We ran SevenNet-l3i5 (machine-learned potential) on KLiNbO₆Ta (space group F4̄3m) and found that its unit-cell volume is 515.7 Å³ and its number of formula units Z is 4. When LaMnAsO6 (space group P312) is calculated with PET-OMat-S (machine-learned potential), the unit cell volume is 113.8 Å³, the number of atoms in the cell is 9 and the volume per atom is 12.64 Å³. We ran r2SCAN on TlCd2O2(BO3) (space group P2/m) and found that its unit cell volume is 231.3 Å³ and its number of formula units Z is 2. When BaGa₄La₃ (space group Pmmn) is calculated with r²SCAN+rVV10, the volume of the conventional unit cell (16 atoms) is 468.3 Å³. We ran r2SCAN on C₂CrSm (space group Amm2) and found that its unit cell volume (8 atoms) is 108.3 Å³. We ran MS0 on MgHgO2 (space group R-3m) and found that its conventional cell volume (hexagonal axes) is 160.6 Å³ and its number of formula units Z is 3. When Nb₂O₇Sn₂ (space group Cmc2₁) is calculated with HSE06, the volume of the unit cell (Z = 4) is 622.2 Å³ and the volume per atom is 14.14 Å³. We ran r²SCAN+rVV10 on BiRb₂Te₄U (space group P2/m) and found that its unit cell volume is 310.5 Å³, its number of formula units Z is 1 and its volume per atom is 38.81 Å³. When Li3PSe4 (space group Pmn21) is calculated with PET-OMAD-S (machine-learned potential), the unit-cell volume (Z = 2) is 360.9 Å³. When Ge₃Si₅ (space group Pm) is calculated with GFN1-xTB (tight binding), the unit cell volume is 182.8 Å³ and the number of formula units Z is 1. We ran r2SCAN on CHf₂N (space group I4₁/amd) and found that its cell volume V is 192.8 Å³ and its number of atoms in the cell is 16. When CaHf₂O₆Sr (space group Fm3̄m) is calculated with PBEsol, the unit cell volume is 543.1 Å³ and the number of atoms in the cell is 40. We ran AM05 on delta-Al₃Ni₂ (space group P3̄m1) and found that its unit cell volume is 67.32 Å³ and its number of atoms in the cell is 5. When SeZr₂ (space group P4/nmm) is calculated with PBEsol, the unit cell volume (Z = 2) is 123.5 Å³. When Al₂O₄Zn spinel is calculated with PBEsol, the unit cell volume (Z = 8) is 531.1 Å³. When C₃Tc₂W (space group P6̄2m) is calculated with r2SCAN, the volume of the unit cell is 59.88 Å³ and the number of formula units Z is 1.